r2SCAN meta-GGA predicts that Hf1 N5 Sc5 [C2/m, monoclinic] has an elastic constant C46 of 2.0 GPa.